[DFT (r2SCAN)] Al2C [P63/mmc, #194]: cell volume (Z = 2) = 78.74 Å³